First-principles data

Formula & Symmetry & Method & Result \\
\hline
Lu$_{2}$SnAt$_{2}$ & R-3m, #166 & r2SCAN+rVV10 & mean Bader basin volume (Lu) 16.9 Å³; mean Bader basin volume (Sn) 40.2 Å³; mean Bader basin volume (At) 49.9 Å³ \\
KSb$_{2}$Cl$_{7}$ & P-1, #2 & r2SCAN+rVV10 & mean Bader basin volume (K) 22.2 Å³; mean Bader basin volume (Sb) 20.4 Å³; mean Bader basin volume (Cl) 31.8 Å³ \\
Pt$_{2}$AlSn$_{4}$ & R-3m, #166 & r2SCAN & mean Bader basin volume (Pt) 26.0 Å³; mean Bader basin volume (Al) 9.9 Å³; mean Bader basin volume (Sn) 22.8 Å³ \\
Ca8AgGa2 & C2/m & r2SCAN & mean Bader basin volume (Ca) 19.4 Å³; mean Bader basin volume (Ag) 68.8 Å³; mean Bader basin volume (Ga) 60.0 Å³ \\
Li$_{2}$PbGeO$_{4}$ & Pmn2$_{1}$, #31 & r2SCAN & mean Bader basin volume (Li) 3.2 Å³; mean Bader basin volume (Pb) 22.8 Å³; mean Bader basin volume (Ge) 8.0 Å³; mean Bader basin volume (O) 15.7 Å³ \\
Nb$_{3}$Mn$_{8}$Rh & P3m1, #156 & r2SCAN & mean Bader basin volume (Nb) 15.9 Å³; mean Bader basin volume (Mn) 13.2 Å³; mean Bader basin volume (Rh) 19.5 Å³ \\
LiHCO$_{3}$ & P-1, #2 & r2SCAN+rVV10 & mean Bader basin volume (Li) 3.1 Å³; mean Bader basin volume (H) 1.3 Å³; mean Bader basin volume (C) 3.0 Å³; mean Bader basin volume (O) 16.1 Å³ \\
PbUCl$_{6}$ & P-31c, #163 & r2SCAN+U & mean Bader basin volume (Pb) 24.5 Å³; mean Bader basin volume (U) 19.1 Å³; mean Bader basin volume (Cl) 34.1 Å³ \\
Sc$_{5}$MgAg$_{4}$ & P4/mmm, #123 & r2SCAN & mean Bader basin volume (Sc) 13.2 Å³; mean Bader basin volume (Mg) 23.3 Å³; mean Bader basin volume (Ag) 29.1 Å³ \\
Ca6Sb2AsP & P21/c & r2SCAN+rVV10 & mean Bader basin volume (Ca) 16.2 Å³; mean Bader basin volume (Sb) 62.2 Å³; mean Bader basin volume (As) 45.4 Å³; mean Bader basin volume (P) 42.5 Å³ \\
Rb$_{2}$OsBr$_{4}$F$_{2}$ & C2/m, #12 & r2SCAN+rVV10 & mean Bader basin volume (Rb) 27.3 Å³; mean Bader basin volume (Os) 14.2 Å³; mean Bader basin volume (Br) 36.0 Å³; mean Bader basin volume (F) 17.4 Å³ \\
Na3YPu2Se6 & C2/m & r2SCAN+rVV10 & mean Bader basin volume (Na) 9.6 Å³; mean Bader basin volume (Y) 15.2 Å³; mean Bader basin volume (Pu) 21.4 Å³; mean Bader basin volume (Se) 37.5 Å³ \\
Sc$_{3}$CrFe$_{8}$ & R3m, #160 & r2SCAN & mean Bader basin volume (Sc) 10.9 Å³; mean Bader basin volume (Cr) 14.5 Å³; mean Bader basin volume (Fe) 15.5 Å³ \\
PbVO$_{2}$(SeO$_{3}$)F & Pbca, #61 & r2SCAN & mean Bader basin volume (Pb) 20.9 Å³; mean Bader basin volume (V) 6.6 Å³; mean Bader basin volume (Se) 15.7 Å³; mean Bader basin volume (O) 14.7 Å³; mean Bader basin volume (F) 12.9 Å³ \\
Rb$_{4}$LiCe$_{3}$Se$_{8}$ & R-3m, #166 & r2SCAN+rVV10 & mean Bader basin volume (Rb) 28.7 Å³; mean Bader basin volume (Li) 4.5 Å³; mean Bader basin volume (Ce) 20.2 Å³; mean Bader basin volume (Se) 39.8 Å³ \\
SrCaCuSi3 & Fmmm & r2SCAN & mean Bader basin volume (Sr) 18.6 Å³; mean Bader basin volume (Ca) 14.6 Å³; mean Bader basin volume (Cu) 20.2 Å³; mean Bader basin volume (Si) 25.1 Å³ \\
Ca$_{2}$Ir$_{3}$O$_{8}$ & R-3m, #166 & r2SCAN & mean Bader basin volume (Ca) 12.5 Å³; mean Bader basin volume (Ir) 13.6 Å³; mean Bader basin volume (O) 13.0 Å³ \\
Ca$_{3}$Y$_{4}$S$_{8}$ & C2/m, #12 & r2SCAN & mean Bader basin volume (Ca) 13.0 Å³; mean Bader basin volume (Y) 15.0 Å³; mean Bader basin volume (S) 31.1 Å³ \\
CsCl-type LiHg & Pm-3m, #221 & r2SCAN & mean Bader basin volume (Li) 3.6 Å³; mean Bader basin volume (Hg) 32.2 Å³ \\
Cs$_{4}$CeY$_{3}$S$_{8}$ & R-3m, #166 & r2SCAN+rVV10 & mean Bader basin volume (Cs) 35.5 Å³; mean Bader basin volume (Ce) 20.3 Å³; mean Bader basin volume (Y) 14.8 Å³; mean Bader basin volume (S) 32.9 Å³ \\
Hf$_{2}$CuAu & P4mm, #99 & r2SCAN & mean Bader basin volume (Hf) 16.7 Å³; mean Bader basin volume (Cu) 15.4 Å³; mean Bader basin volume (Au) 22.3 Å³ \\
Ta$_{2}$WB$_{2}$ & P4/mbm, #127 & r2SCAN & mean Bader basin volume (Ta) 12.2 Å³; mean Bader basin volume (W) 15.7 Å³; mean Bader basin volume (B) 10.3 Å³ \\
monoclinic Ca2FeMoO6 & P2_1/c, no. 14 & r2SCAN+U & mean Bader basin volume (Ca) 11.3 Å³; mean Bader basin volume (Fe) 9.0 Å³; mean Bader basin volume (Mo) 8.3 Å³; mean Bader basin volume (O) 12.8 Å³ \\
SrTiIrO$_{6}$ & P312, #149 & r2SCAN & mean Bader basin volume (Sr) 17.6 Å³; mean Bader basin volume (Ti) 6.9 Å³; mean Bader basin volume (Ir) 10.7 Å³; mean Bader basin volume (O) 14.8 Å³ \\
TaRu3 & Imm2 & r2SCAN & mean Bader basin volume (Ta) 12.7 Å³; mean Bader basin volume (Ru) 15.1 Å³ \\
NbRhPt$_{4}$ & C2/m, #12 & r2SCAN & mean Bader basin volume (Nb) 11.6 Å³; mean Bader basin volume (Rh) 14.2 Å³; mean Bader basin volume (Pt) 16.5 Å³ \\
Ca$_{3}$Hf$_{2}$TaN$_{6}$ & C2/m, #12 & r2SCAN & mean Bader basin volume (Ca) 11.4 Å³; mean Bader basin volume (Hf) 10.7 Å³; mean Bader basin volume (Ta) 10.7 Å³; mean Bader basin volume (N) 14.2 Å³ \\
PHF$_{4}$ & P2$_{1}$/c, #14 & r2SCAN+rVV10 & mean Bader basin volume (P) 3.4 Å³; mean Bader basin volume (H) 7.3 Å³; mean Bader basin volume (F) 14.9 Å³ \\
Zr$_{2}$Co$_{3}$Si$_{4}$ & Cmce, #64 & r2SCAN & mean Bader basin volume (Zr) 12.9 Å³; mean Bader basin volume (Co) 12.9 Å³; mean Bader basin volume (Si) 13.8 Å³ \\
EuCd$_{11}$ & I4$_{1}$/amd, #141 & r2SCAN & mean Bader basin volume (Eu) 24.4 Å³; mean Bader basin volume (Cd) 22.7 Å³ \\
AgZnSn & I4/mmm, #139 & r2SCAN & mean Bader basin volume (Ag) 18.7 Å³; mean Bader basin volume (Zn) 13.7 Å³; mean Bader basin volume (Sn) 26.9 Å³ \\
Y2Ti3Sn4 & Pnma & r2SCAN & mean Bader basin volume (Y) 16.9 Å³; mean Bader basin volume (Ti) 13.5 Å³; mean Bader basin volume (Sn) 32.4 Å³ \\